r2SCAN predicts that LaCuZnGe2 [I-4m2] has a cell volume of 188.0 Å³ and a number of formula units Z of 2.